First-principles data

Calculations on orthorhombic RbVCrO6 in Imma, No. 74 with PET-OMat-S (machine-learned potential) yield a unit cell volume (36 atoms) of 485.9 Å³.
With MACE-MPA-0 (machine-learned potential), we obtain for orthorhombic ScBiO2Se in Cmcm, No. 63 a unit cell volume (Z = 4) of 347.2 Å³.
Calculations on HfZrO4 in Pmmn with PBE yield a unit cell volume of 136.5 Å³, a number of atoms in the cell of 12 and a volume per atom of 11.37 Å³.
Calculations on rhombohedral Ce2Y2UO10 in R-3m, No. 166 with r2SCAN yield a unit cell volume (hexagonal axes, Z = 3) of 586.8 Å³ and a volume per atom of 13.04 Å³.
Calculations on B2 ZrRu in Pm-3m, No. 221 with PBEsol yield a unit cell volume (Z = 1) of 33.77 Å³.
Calculations on hcp niobium metal with PBE yield a unit cell volume (2 atoms) of 37.24 Å³.
Calculations on hexagonal MgPt3 in P63/mmc, No. 194 with r2SCAN yield a conventional cell volume (16 atoms) of 244.0 Å³ and a volume per atom of 15.25 Å³.
With PBEsol, we obtain for rhombohedral HgZn4S2Se3 in R3m, No. 160 a unit cell volume (hexagonal axes, 30 atoms) of 669.8 Å³ and a volume per atom of 22.33 Å³.
With r2SCAN+rVV10, we obtain for triclinic CuInI2Br2 in P1, No. 1 a unit cell volume of 201.8 Å³ and a number of atoms in the cell of 6.
Calculations on tetragonal La2ScCu3Sb4 in I-42d, No. 122 with r2SCAN yield a volume of the conventional unit cell of 916.0 Å³ and a number of formula units Z of 4.
With MS2, we obtain for tetragonal titanium digermanide in I4/mmm, No. 139 a unit-cell volume of 94.77 Å³, a number of formula units Z of 2 and a volume per atom of 15.79 Å³.
With SevenNet-0 (machine-learned potential), we obtain for PdPtGe in P4/nmm a volume of the unit cell (Z = 2) of 96.82 Å³.